First-principles data

## HfNbCr (space group Imma)
r2SCAN results
hull distance: 77 meV atom⁻¹
E_coh per atom: 5.35 eV/atom
total DOS at the Fermi energy: 0.84 per eV per atom
band-structure Sommerfeld coefficient γ_band: 5.94 mJ/(mol K²)
D_calc: 9.98 g/cm^3
formation energy E_f calculated with spin–orbit coupling (SOC): 0.074 eV/atom

## NbPt2 (space group Immm)
r2SCAN results
S_vib(50 K): 11.4 J/(mol K)
S_vib(100 K): 39.6 J/(mol K)
S_vib(200 K): 82.8 J/(mol K)
S_vib(298 K): 111.0 J/(mol K)
S_vib(600 K): 162.3 J/(mol K)
S_vib(1000 K): 200.1 J/(mol K)

## ZrV3C4 (space group Pm-3m)
PBEsol+DMFT results
γ: 11.984 mJ/(mol K²)

## Sr2CaPt7B2 (space group R-3m)
r2SCAN results
hull distance: 0.0 meV atom⁻¹
E_coh per atom: 5.71 eV/atom
total DOS at the Fermi energy: 0.17 per eV per atom
band-structure Sommerfeld coefficient γ_band: 4.8 mJ/(mol K²)
D_calc: 12.96 g/cm^3
formation energy E_f calculated with spin–orbit coupling (SOC): -0.857 eV/atom

## wolframite-type ScNbO4 (space group P2/c)
r2SCAN, harmonic, at constant volume results
C_v (r2SCAN, harmonic, T = 298 K): 111.6 J/(mol K)

## ordered In0.875Ga0.125P (space group F-43m)
r2SCAN+rVV10 results
constant-volume heat capacity at 50 K: 14.0 J/(mol K)
constant-volume heat capacity at 100 K: 26.0 J/(mol K)
constant-volume heat capacity at 200 K: 39.8 J/(mol K)
constant-volume heat capacity at 298 K: 44.8 J/(mol K)
constant-volume heat capacity at 600 K: 48.6 J/(mol K)
constant-volume heat capacity at 1000 K: 49.4 J/(mol K)

## Pd3CuAg2 (space group Cmmm)
r2SCAN results
hull distance: 37 meV atom⁻¹
E_coh per atom: 3.71 eV/atom
total DOS at the Fermi energy: 0.43 per eV per atom
band-structure Sommerfeld coefficient γ_band: 6.06 mJ/(mol K²)
D_calc: 10.96 g/cm^3

## non-crystalline Ge17Sb34Se49 (at.%)
r2SCAN+rVV10 results
remark: a learned potential made the glass
vibrational entropy S_vib at room temperature: 5.24 k_B per atom
zero-point vibrational energy (ZPVE): 23.3 meV atom⁻¹

## β-HgS
r2SCAN+rVV10 results
S_vib(50 K): 26.4 J/(mol K)
S_vib(100 K): 45.4 J/(mol K)
S_vib(200 K): 72.4 J/(mol K)
S_vib(298 K): 90.6 J/(mol K)
S_vib(600 K): 124.4 J/(mol K)
S_vib(1000 K): 149.6 J/(mol K)
expt.: standard entropy 84.1 J/(mol K) (black, 298 K)

## Sc3TiN4 (space group Pm-3m), element: Ti
r2SCAN, harmonic, at constant volume results
C_v (r2SCAN, harmonic, T = 298 K): 148.0 J/(mol K)

## Ga6MoO12 (space group R-3)
r2SCAN, quasi-harmonic to first order, at constant pressure, with the electrons' part, if any results
r2SCAN-calculated heat capacity Cp at room temperature: 365 J/(mol K)

## Pt2AgGa (space group P4/mmm)
PET-OMAD-S (machine-learned potential) results
lowest optical phonon frequency at Γ (imaginary shown as negative): 70.10 1/cm
average linear thermal expansion coefficient at room temperature: 11.41 ×10⁻⁶ K⁻¹
heat-capacity-weighted average of the mode Grüneisen parameters at room temperature: 2.298
Cp (300 K): 98.48 J/(mol K)
entropy at 298.15 K: 157.32 J/(mol K)